{"formula": "cubic Ta4CN3", "sg": "Pm-3m", "xc": "DFT (r2SCAN)", "electron occupation of the 5d subshell per tantalum atom": 3.3, "barycentre of the filled part of the Ta 5d band referenced to the Fermi energy [eV]": -4.81, "electron occupation of the 2p subshell per carbon atom": 3.4, "barycentre of the filled part of the C 2p band referenced to the Fermi energy [eV]": -5.36, "electron occupation of the 2p subshell per nitrogen atom": 4.2, "barycentre of the filled part of the N 2p band referenced to the Fermi energy [eV]": -6.96}
{"formula": "orthorhombic La2BaSe4", "sg": "Cmcm", "xc": "r²SCAN+rVV10", "electron occupation of the 5p subshell per barium atom": 6.0, "barycentre of the filled part of the Ba 5p band referenced to the valence band edge Ev [eV]": -12.17, "electron occupation of the 5d subshell per lanthanum atom": 1.8, "electron occupation of the 4f subshell per lanthanum atom": 0.2, "barycentre of the filled part of the La 4f band referenced to the valence band edge Ev [eV]": -0.86, "electron occupation of the 4p subshell per selenium atom": 4.9}